Compound  Symmetry  Functional  Result
SrPd2SiAs  I4mm  r2SCAN  second-order elastic constant C11 168 GPa; second-order elastic constant C12 47.9 GPa; second-order elastic constant C13 78.1 GPa; second-order elastic constant C33 153 GPa; second-order elastic constant C44 52.9 GPa; second-order elastic constant C66 29.2 GPa
Ni2(O3)(SO4)  Pmn21, No. 31  r²SCAN+U and HSE06  second-order elastic constant C11 208 GPa; second-order elastic constant C12 70.6 GPa; second-order elastic constant C13 59.3 GPa; second-order elastic constant C22 123 GPa; second-order elastic constant C23 65.5 GPa; second-order elastic constant C33 152 GPa
Ba8In8O19  Cm  r2SCAN  second-order elastic constant C11 147 GPa; second-order elastic constant C12 77.7 GPa; second-order elastic constant C13 68.4 GPa; second-order elastic constant C22 131 GPa; second-order elastic constant C23 70.4 GPa; second-order elastic constant C33 156 GPa
Sr2CaAl2As4  C2/m, No. 12  r²SCAN+rVV10  second-order elastic constant C44 21.3 GPa; second-order elastic constant C55 21.6 GPa; second-order elastic constant C66 31.8 GPa; second-order elastic constant C15 1.7 GPa; second-order elastic constant C25 -3.1 GPa; second-order elastic constant C35 5.0 GPa
TiWAs4  Cm, No. 8  r2SCAN  second-order elastic constant C44 121 GPa; second-order elastic constant C55 95.5 GPa; second-order elastic constant C66 89.4 GPa; second-order elastic constant C15 3.9 GPa; second-order elastic constant C25 15.5 GPa; second-order elastic constant C35 -10.0 GPa
Sr2TiWO6  P-1, No. 2  r²SCAN+U  second-order elastic constant C11 301 GPa; second-order elastic constant C12 98.9 GPa; second-order elastic constant C13 135 GPa; second-order elastic constant C22 295 GPa; second-order elastic constant C23 139 GPa; second-order elastic constant C33 301 GPa
PtGaAl  F-43m, No. 216  r2SCAN  second-order elastic constant C11 174 GPa; second-order elastic constant C12 124 GPa; second-order elastic constant C44 40.3 GPa
ZrCu3Zn9  C2/m  r2SCAN  second-order elastic constant C44 94.7 GPa; second-order elastic constant C55 58.6 GPa; second-order elastic constant C66 58.9 GPa; second-order elastic constant C15 1.7 GPa; second-order elastic constant C25 -1.3 GPa; second-order elastic constant C35 -0.4 GPa
Fe4Ni  Fmmm, No. 69  r2SCAN  second-order elastic constant C11 189 GPa; second-order elastic constant C12 166 GPa; second-order elastic constant C13 175 GPa; second-order elastic constant C22 262 GPa; second-order elastic constant C23 105 GPa; second-order elastic constant C33 299 GPa
AgPt2Se4  P2/m  r2SCAN  second-order elastic constant C11 119 GPa; second-order elastic constant C12 52.8 GPa; second-order elastic constant C13 54.9 GPa; second-order elastic constant C22 125 GPa; second-order elastic constant C23 54.3 GPa; second-order elastic constant C33 115 GPa
ZrTiSbP  P-3m1, No. 164  r2SCAN  second-order elastic constant C11 183 GPa; second-order elastic constant C12 76.2 GPa; second-order elastic constant C13 90.4 GPa; second-order elastic constant C33 203 GPa; second-order elastic constant C44 112 GPa; second-order elastic constant C14 -6.9 GPa
YVGe  P4/nmm, No. 129  r2SCAN  second-order elastic constant C11 156 GPa; second-order elastic constant C12 101 GPa; second-order elastic constant C13 60.4 GPa; second-order elastic constant C33 161 GPa; second-order elastic constant C44 73.5 GPa; second-order elastic constant C66 104 GPa
SrFeRhSi2  I-4m2, No. 119  r2SCAN  second-order elastic constant C11 192 GPa; second-order elastic constant C12 54.7 GPa; second-order elastic constant C13 45.0 GPa; second-order elastic constant C33 87.0 GPa; second-order elastic constant C44 75.7 GPa; second-order elastic constant C66 67.3 GPa
C30H46  P-1, No. 2  r²SCAN+rVV10  second-order elastic constant C11 20.9 GPa; second-order elastic constant C12 5.5 GPa; second-order elastic constant C13 6.7 GPa; second-order elastic constant C22 26.2 GPa; second-order elastic constant C23 5.8 GPa; second-order elastic constant C33 29.2 GPa
AgCu3S2  Ibam, No. 72  r2SCAN  second-order elastic constant C11 77.5 GPa; second-order elastic constant C12 52.8 GPa; second-order elastic constant C13 69.5 GPa; second-order elastic constant C22 54.0 GPa; second-order elastic constant C23 63.0 GPa; second-order elastic constant C33 92.9 GPa
C10H18N2O7  Pc, No. 7  r²SCAN+rVV10  second-order elastic constant C46 2.7 GPa
RbGa3S5  P21/c  r²SCAN+rVV10  second-order elastic constant C11 72.1 GPa; second-order elastic constant C12 12.7 GPa; second-order elastic constant C13 9.2 GPa; second-order elastic constant C22 33.2 GPa; second-order elastic constant C23 17.6 GPa; second-order elastic constant C33 37.3 GPa
PtGeS3  C2/m, No. 12  r²SCAN+rVV10  second-order elastic constant C11 36.8 GPa; second-order elastic constant C12 9.9 GPa; second-order elastic constant C13 11.6 GPa; second-order elastic constant C22 184 GPa; second-order elastic constant C23 21.2 GPa; second-order elastic constant C33 38.2 GPa
Ba3Ga2Al2  Immm  r2SCAN  second-order elastic constant C44 18.9 GPa; second-order elastic constant C55 5.4 GPa; second-order elastic constant C66 19.2 GPa
Na4NiTeO6  P-1, No. 2  r²SCAN+U  second-order elastic constant C24 -13.2 GPa; second-order elastic constant C25 -0.1 GPa; second-order elastic constant C26 -1.8 GPa; second-order elastic constant C34 10.2 GPa; second-order elastic constant C35 3.7 GPa; second-order elastic constant C36 -5.5 GPa
Y2MgVO6  C2/m, No. 12  r²SCAN+U  second-order elastic constant C44 49.2 GPa; second-order elastic constant C55 103 GPa; second-order elastic constant C66 71.5 GPa; second-order elastic constant C15 -32.6 GPa; second-order elastic constant C25 -20.0 GPa; second-order elastic constant C35 -32.1 GPa
La2Pd2Pt6Sb  Amm2  r2SCAN  second-order elastic constant C11 241 GPa; second-order elastic constant C12 80.7 GPa; second-order elastic constant C13 137 GPa; second-order elastic constant C22 186 GPa; second-order elastic constant C23 118 GPa; second-order elastic constant C33 214 GPa
SbI3Br2Cl6  P-1  r²SCAN+rVV10  second-order elastic constant C11 17.6 GPa; second-order elastic constant C12 7.4 GPa; second-order elastic constant C13 13.5 GPa; second-order elastic constant C22 14.6 GPa; second-order elastic constant C23 6.0 GPa; second-order elastic constant C33 25.1 GPa
CaZn2GaAl  Imm2, No. 44  r2SCAN  second-order elastic constant C11 116 GPa; second-order elastic constant C12 24.4 GPa; second-order elastic constant C13 55.1 GPa; second-order elastic constant C22 114 GPa; second-order elastic constant C23 55.2 GPa; second-order elastic constant C33 108 GPa
ordered LaGa1.5Al2.5  P-4m2, No. 115  r2SCAN  second-order elastic constant C11 97.4 GPa; second-order elastic constant C12 55.5 GPa; second-order elastic constant C13 62.3 GPa; second-order elastic constant C33 112 GPa; second-order elastic constant C44 31.8 GPa; second-order elastic constant C66 45.9 GPa
FePtO4  Cmmm  r²SCAN+U  second-order elastic constant C11 486 GPa; second-order elastic constant C12 32.2 GPa; second-order elastic constant C13 123 GPa; second-order elastic constant C22 305 GPa; second-order elastic constant C23 154 GPa; second-order elastic constant C33 458 GPa
Ba8IrAu2Zn  P2/m, No. 10  r2SCAN  second-order elastic constant C11 23.7 GPa; second-order elastic constant C12 12.0 GPa; second-order elastic constant C13 16.3 GPa; second-order elastic constant C22 29.3 GPa; second-order elastic constant C23 14.7 GPa; second-order elastic constant C33 23.1 GPa
C15H9BrN2O  P-1  r²SCAN+rVV10  second-order elastic constant C45 5.5 GPa; second-order elastic constant C46 4.4 GPa; second-order elastic constant C56 4.6 GPa
TiSe5  Cmcm, No. 63  r²SCAN+rVV10  second-order elastic constant C11 131 GPa; second-order elastic constant C12 6.0 GPa; second-order elastic constant C13 31.6 GPa; second-order elastic constant C22 35.8 GPa; second-order elastic constant C23 5.7 GPa; second-order elastic constant C33 90.3 GPa
SrSnTeO6  P312  r2SCAN  second-order elastic constant C11 229 GPa; second-order elastic constant C12 109 GPa; second-order elastic constant C13 53.0 GPa; second-order elastic constant C33 104 GPa; second-order elastic constant C44 41.3 GPa; second-order elastic constant C15 -14.9 GPa
Ti3VPt12  P4/mmm  r2SCAN  second-order elastic constant C11 363 GPa; second-order elastic constant C12 203 GPa; second-order elastic constant C13 198 GPa; second-order elastic constant C33 364 GPa; second-order elastic constant C44 144 GPa; second-order elastic constant C66 148 GPa
Nb2Co3Pt4  C2/m, No. 12  r2SCAN  second-order elastic constant C46 21.5 GPa